Calculated properties

BLYP+D3 predicts that MgCd<sub>5</sub>S<sub>6</sub> (P3m1, No. 156) has a volume of the unit cell (Z = 1) of 303.2 Å³.